Computed values

At the r2SCAN level, LaGaTe₂ (space group #11) shows an average volume per atom of 29.9 A^3/atom. According to r2SCAN+D3(BJ), Sn₂PtS₄Se₂ (space group #12) has a lowest zone-center optical phonon frequency (negative if imaginary) of 56.84 cm⁻¹. According to r2SCAN, CmBS₃ (space group #33) has an electric field gradient Vzz at B of 2.54 ×10²¹ V/m², an EFG asymmetry parameter η at the B site of 0.09, a magnitude of the B quadrupole coupling constant of 2.50 MHz and a highest nuclear quadrupole resonance frequency of boron of 1.25 MHz. At the r2SCAN level, HfAu₄Al₃ (space group #166) shows a reflectance (λ = 450 nm) of 60 %, a reflectance (λ = 550 nm) of 63 %, a reflectance (λ = 633 nm) of 61 % and a reflectance (λ = 650 nm) of 61 %. At the r2SCAN+rVV10 shifted to the HSE06 gap level, Ba2MnZrS5 (space group Cmc21) shows a calculated absorption onset energy minus bandgap of 0.42 eV, a direct absorption edge (α = 10 μm⁻¹) of 2.99 eV, a direct optical absorption coefficient α at λ = 589 nm of 1.0 per μm and an ideal solar cell efficiency for a 0.5 μm thick absorber with direct absorption only of 17.4 %. At the PET-OMat-S (machine-learned potential) level, TaWMo₄ (space group #65) (-3% equibiaxial strain in (010)) shows an E_strained − E_unstrained of 44.88 meV per atom and a mean in-plane stress σ∥ (positive = tensile) of -15.34 GPa. According to r2SCAN, BaPt (space group #194) has a density of electronic states at εF of 0.25 per eV per atom. According to r2SCAN, Ta₅W₁₁ (space group #6) has a magnetic moment of 0.00 μB per atom. According to r2SCAN+rVV10, KPbCuCl6 (space group C2) has an average electron effective mass of 13.00 m_e. At the r2SCAN level, Ag₄TeSe₂ (space group #1) shows an incompressibility of 40 GPa. According to r2SCAN, MnPt₂Cu₆ (space group #12) has an elastic shear modulus of 60.2 GPa, a Young's modulus E of 162 GPa, a Poisson's ratio of 0.35, a calculated density of 12 g/cm3, a bulk modulus B of 175 GPa and a universal anisotropy of 1.4. At the r2SCAN+rVV10 level, Tl₃Bi₂ScSe₆ (space group #12) shows a distance to the convex hull of 4 meV per atom, a cohesive energy per atom of 3.53 eV atom⁻¹, a calculated density of 7.59 g/cm3 and a ΔHf (incl. SOC) of -0.735 eV atom⁻¹. At the r2SCAN level, Pb₃UO₆ (space group #62) shows a mean Bader charge on lead atoms of 1.36 e, a mean Bader charge on uranium atoms of 2.98 e and a mean Bader charge on oxygen atoms of -1.18 e. According to HSE06, PtCuAl₂ (space group #225) has an average volume per atom of 13.8 A^3/atom. According to r2SCAN, Pd₇Ge₂Bi (space group #139) (remark: metallic, and in good metals electrons carry most of the heat) has a Pugh ratio (K/G) of 3.51, a longitudinal sound velocity of 4.31 km/s, a transverse wave speed cT of 1.96 km/s, a vm of 2.21 km/s, a ΘD of 257 K and a minimum lattice thermal conductivity κ_min of 0.70 W/(m·K). According to r2SCAN+U, BaFe₂(P₂O₇)₂ (space group #2) (at T = 600 K) has a phonon thermal conductivity in the a direction inside one 100 nm grain of 1.6 W/(m·K), a lattice thermal conductivity along the b axis within a single 100 nm grain of 1.6 W/(m·K) and a single-grain lattice thermal conductivity κl (c axis, 100 nm grain) of 1.5 W/(m·K). According to r2SCAN, Ta₂CrRh (space group #123) has a CIELAB lightness L* of 80, a colour parameter a* of 0.00, a CIE b* of 1 and a C* value in CIELAB color space of 1. At the r2SCAN shifted to the HSE06 gap level, Rb₃EuF₇ (space group #8) shows a refractive index in the long-wavelength limit of 1.69, an electronic dielectric constant of 2.85, a 589 nm refractive index of 1.40, a birefringence in the long-wavelength limit of 0.090, a refractive-index anisotropy at 589 nm of 0.635 and a direct absorption edge (α = 1 μm⁻¹) of 1.07 eV. At the r2SCAN level, Ba6IrAg2 (space group P21/c) (remark: metallic, and in good metals electrons carry most of the heat) shows a Pugh ratio (K/G) of 2.39, a longitudinal sound velocity of 2.09 km/s, a transverse wave speed cT of 1.09 km/s, a vm of 1.21 km/s, a ΘD of 102 K and a minimum lattice thermal conductivity κ_min of 0.19 W/(m·K). At the r2SCAN level, a vacancy–vacancy defect pair (VO–VO) in quartz-type germania (remark: v_O–v_O(+4) may not be converged) shows an Eb for (V_O–V_O)⁴⁺ formed from V_O²⁺ + V_O²⁺ (positive = bound) of 0.03 eV. At the HSE06 level, tetragonal scheelite lutetium niobate shows a calculated band gap Eg of 5.49 eV. According to r2SCAN+SOC, Nb₆MoCo (space group #139) has a Mo orbital magnetic moment (spin quantization axis along c) of -0.002 μB, a Co orbital magnetic moment (spin quantization axis along c) of 0.065 μB, an orbital contribution to the Mo magnetic moment with spins oriented along the a axis of -0.002 μB and an orbital contribution to the Co magnetic moment with spins oriented along the a axis of 0.066 μB. According to r2SCAN, Pt₃ZnSi₅ (space group #15) has an ε′(633 nm) of -3.5 and an imaginary dielectric function ε2(633 nm) of 10. According to r2SCAN+rVV10 with HSE06 band edges, a WS₂/TiNBr van der Waals heterostructure (remark: this method failed a lab check: barrier for holes) has a valence band lineup (TiNBr measured from WS₂) of -1.09 eV.